Crystal; Symmetry; Theory; V/N [A^3/atom]
orthorhombic Cs2SrPt2; Ibam; PBE; 42.6